Simulation summary

With DFT-r2SCAN, we obtain for CdPtMg2Sr (space group I4mm, tetragonal) a conventional cell volume of 244.2 Å³, a number of atoms in the cell of 10 and a volume per atom of 24.42 Å³.
Calculations on NpSe2BrCl (space group P-1, triclinic) with r2SCAN+rVV10 yield a cell volume of 298.5 Å³ and a number of formula units Z of 2.
With DFT-PBE, we obtain for rutile-type osmium dioxide a volume of the conventional unit cell (Z = 2) of 65.16 Å³.
With DFT-HSE06, we obtain for ZnCuYLa (space group P4mm, tetragonal) a conventional cell volume (Z = 1) of 96.24 Å³.
With DFT-PBEsol, we obtain for RbLiTe (space group P4/nmm) a cell volume (Z = 2) of 187.8 Å³.
With PET-OMat-S (machine-learned potential), we obtain for Al2GaAsSb2 (space group P3m1, trigonal) a unit cell volume (Z = 1) of 167.0 Å³ and a volume per atom of 27.84 Å³.
Calculations on Al2In (space group Cmcm, orthorhombic) with DFT-r2SCAN yield a cell volume of 241.1 Å³, a number of atoms in the cell of 12 and a volume per atom of 20.09 Å³.
Calculations on AcKSeTe (space group R3m, rhombohedral) with DFT-HSE06 yield a unit cell volume (hexagonal axes, Z = 3) of 457.0 Å³.
With MACE-MPA-0 (machine-learned potential), we obtain for Fe2Pt2Al (space group C2/m) a unit-cell volume (10 atoms) of 139.6 Å³.
Calculations on NbTiSe (space group P4/nmm, tetragonal) with r2SCAN+rVV10 yield a cell volume of 111.5 Å³ and a number of formula units Z of 2.
Calculations on MgLi2Br3Cl (space group Amm2, orthorhombic) with DFT-HSE06 yield a cell volume of 320.3 Å³ and a number of formula units Z of 2.
Calculations on MgCa2O3 (space group Immm, orthorhombic) with rigid-ion Morse (force field) yield a volume of the conventional unit cell of 148.0 Å³, a number of atoms in the cell of 12 and a volume per atom of 12.34 Å³.
Calculations on FeMnNaF6 (space group P42nm, tetragonal) with r2SCAN+U yield a conventional cell volume (Z = 2) of 229.7 Å³ and a volume per atom of 12.76 Å³.
Calculations on Th2NiS4 (space group P21, monoclinic) with DFT-r2SCAN yield a cell volume V of 301.6 Å³ and a number of atoms in the cell of 14.
With r2SCAN+rVV10, we obtain for CsKSn2O3 (space group R-3m) a volume of the conventional unit cell (hexagonal axes) of 487.2 Å³ and a number of formula units Z of 3.
With Stillinger-Weber (force field), we obtain for Cd4S2SeTe (space group Amm2, orthorhombic) a volume of the unit cell of 442.5 Å³ and a number of formula units Z of 2.